{"formula": "Mn3Fe2Ti(PO4)6", "sg": "P1, no. 1", "xc": "r2SCAN+U", "energy above the convex hull [meV/atom]": 66, "ρ_calc [g/cm3]": 3.43}
{"formula": "PdP2", "sg": "Pa-3, no. 205", "experiment": "PdP2 (C2/c): density = 5.638 g/cm³ (x-ray)", "xc": "r²SCAN", "energy above the convex hull [meV/atom]": 59, "cohesive energy of the solid [eV per atom]": 4.06, "ρ_calc [g/cm3]": 5.91}
{"formula": "NaBN2H6", "sg": "P21/c, no. 14", "xc": "r²SCAN", "energy above the convex hull [meV/atom]": 218, "cohesive energy of the solid [eV per atom]": 3.35, "ρ_calc [g/cm3]": 1.26}
{"formula": "RbCuUS4", "sg": "P-1", "xc": "r²SCAN", "energy above the convex hull [meV/atom]": 45, "cohesive energy of the solid [eV per atom]": 4.38, "ρ_calc [g/cm3]": 5.02, "E_form (SOC) [eV per atom]": -1.257}
{"formula": "Li2TaNbOs2Si2", "sg": "P-4m2, no. 115", "xc": "r²SCAN", "energy above the convex hull [meV/atom]": 0.0, "cohesive energy of the solid [eV per atom]": 5.92, "ρ_calc [g/cm3]": 10.9, "E_form (SOC) [eV per atom]": -0.523}
{"formula": "Cs3Na3PbBr8", "sg": "R-3m, no. 166", "xc": "r2SCAN+rVV10", "energy above the convex hull [meV/atom]": 54, "cohesive energy of the solid [eV per atom]": 3.09, "ρ_calc [g/cm3]": 3.98, "E_form (SOC) [eV per atom]": -1.692}
{"formula": "C32H30N10O4S2", "sg": "P-1, no. 2", "xc": "r2SCAN+rVV10", "energy above the convex hull [meV/atom]": 232, "cohesive energy of the solid [eV per atom]": 5.00, "ρ_calc [g/cm3]": 1.52}
{"formula": "Ag3PO4", "sg": "R3c, no. 161", "experiment": "Ag3PO4 (P-43n): density = 6.37 g/cm³", "xc": "r²SCAN", "energy above the convex hull [meV/atom]": 10, "cohesive energy of the solid [eV per atom]": 4.14, "ρ_calc [g/cm3]": 6.36}
{"formula": "CsTlSc2Br8", "sg": "R-3, no. 148", "xc": "r2SCAN+rVV10", "energy above the convex hull [meV/atom]": 120, "cohesive energy of the solid [eV per atom]": 3.67, "ρ_calc [g/cm3]": 3.97, "E_form (SOC) [eV per atom]": -1.705}
{"formula": "Na2LiPdF6", "sg": "P21/c, no. 14", "xc": "r²SCAN", "energy above the convex hull [meV/atom]": 18, "cohesive energy of the solid [eV per atom]": 3.76, "ρ_calc [g/cm3]": 3.93}
{"formula": "RaSrTa2O7", "sg": "Immm, no. 71", "xc": "r²SCAN", "energy above the convex hull [meV/atom]": 0.0, "cohesive energy of the solid [eV per atom]": 6.85, "ρ_calc [g/cm3]": 8.02, "E_form (SOC) [eV per atom]": -3.296}
{"formula": "BaNd2PdO5", "sg": "P4/mbm", "xc": "r²SCAN", "remark": "4f levels left out", "energy above the convex hull [meV/atom]": 0.0, "ρ_calc [g/cm3]": 7.51}
{"formula": "CuAl2O4", "sg": "P1, no. 1", "experiment": "CuAl2O4 (spinel, Fd-3m): density = 4.55 g/cm³ (X-ray density)", "xc": "r2SCAN+U", "energy above the convex hull [meV/atom]": 57, "ρ_calc [g/cm3]": 4.57}
{"formula": "Tl6CdCl8", "sg": "Fm-3m, no. 225", "xc": "r2SCAN+rVV10", "energy above the convex hull [meV/atom]": 52, "cohesive energy of the solid [eV per atom]": 2.95, "ρ_calc [g/cm3]": 5.38, "E_form (SOC) [eV per atom]": -1.145}
{"formula": "AgAtCl2", "sg": "C2/m, no. 12", "xc": "r2SCAN+rVV10", "energy above the convex hull [meV/atom]": 29, "ρ_calc [g/cm3]": 5.76, "E_form (SOC) [eV per atom]": -0.535}
{"formula": "Cs3Ce2BiTe6", "sg": "C2/m, no. 12", "xc": "r2SCAN+rVV10", "energy above the convex hull [meV/atom]": 6, "cohesive energy of the solid [eV per atom]": 3.74, "ρ_calc [g/cm3]": 5.50, "E_form (SOC) [eV per atom]": -1.333}
{"formula": "K4LaNp3S8", "sg": "R-3m", "xc": "r2SCAN+rVV10", "energy above the convex hull [meV/atom]": 0.0, "cohesive energy of the solid [eV per atom]": 4.96, "ρ_calc [g/cm3]": 4.78, "E_form (SOC) [eV per atom]": -1.973}
{"formula": "Li2ThAs2", "sg": "P-3m1, no. 164", "xc": "r²SCAN", "energy above the convex hull [meV/atom]": 0.0, "cohesive energy of the solid [eV per atom]": 4.18, "ρ_calc [g/cm3]": 5.87, "E_form (SOC) [eV per atom]": -1.211}
{"formula": "CsBePaS4", "sg": "P21/m", "xc": "r2SCAN+rVV10", "energy above the convex hull [meV/atom]": 39, "cohesive energy of the solid [eV per atom]": 5.04, "ρ_calc [g/cm3]": 4.85, "E_form (SOC) [eV per atom]": -1.643}
{"formula": "Cs2ZnSn3Se8", "sg": "P212121", "experiment": "density = 4.822 g/cm³ (orthorhombic, calculated from X-ray cell)", "xc": "r2SCAN+rVV10", "energy above the convex hull [meV/atom]": 0.0, "cohesive energy of the solid [eV per atom]": 3.32, "ρ_calc [g/cm3]": 4.83, "E_form (SOC) [eV per atom]": -0.802}
{"formula": "CuCoPdO4", "sg": "Imma, no. 74", "xc": "r2SCAN+U", "energy above the convex hull [meV/atom]": 36, "ρ_calc [g/cm3]": 6.76}
{"formula": "C14H20CoN8O8", "sg": "P-1, no. 2", "xc": "r2SCAN+rVV10", "energy above the convex hull [meV/atom]": 244, "cohesive energy of the solid [eV per atom]": 4.68, "ρ_calc [g/cm3]": 1.75}
{"formula": "AgCrF5", "sg": "C2/m, no. 12", "xc": "r2SCAN+U", "energy above the convex hull [meV/atom]": 33, "ρ_calc [g/cm3]": 4.28}
{"formula": "chalcopyrite MgSnAs2", "sg": "I-42d, no. 122", "xc": "r2SCAN+rVV10", "energy above the convex hull [meV/atom]": 0.0, "cohesive energy of the solid [eV per atom]": 3.25, "ρ_calc [g/cm3]": 4.44, "E_form (SOC) [eV per atom]": -0.400}